hexagonal tripotassium bismuthide [P6_3/mmc] was studied in r2SCAN+rVV10, where its bulk modulus B0 equals 12 GPa.